Bi3MgRh4Sr2 (P-4m2) by DFT (r2SCAN) => conventional cell volume 229.6 Å³, number of atoms in the cell 10
LaCo3Ni2 (P6/mmm) by DFT (r2SCAN) => conventional cell volume (6 atoms) 85.74 Å³, volume per atom 14.29 Å³
Cu4MnSe4 (P-43m) by DFT (r2SCAN) => conventional cell volume 178.0 Å³, number of atoms in the cell 9, volume per atom 19.78 Å³
orthorhombic BiSbSe3 by r2SCAN+rVV10 => conventional cell volume (20 atoms) 561.2 Å³